When β2-Na2ThF6 is calculated with r²SCAN, the static dielectric constant ε_0 is 14.3.
We ran r²SCAN on GeSi7C8 (space group Pm) (on the lattice of SnSi7C8) and found that its static dielectric constant ε_0 is 10.3.